Computed values

LDA gives MgMoCl6 in R-3 (remark: another spin order may be lower) a total magnetic moment of 2.0 μB per formula unit.
mBEEF predicts that Nb3VAs4Te4 in C2 (remark: another spin order may be lower) has a total magnetic moment of 2.13 μB per formula unit.